{"compound": "DyV8O12", "space_group": "C2/c", "method": "r2SCAN+U", "E_f [eV atom⁻¹]": -2.53}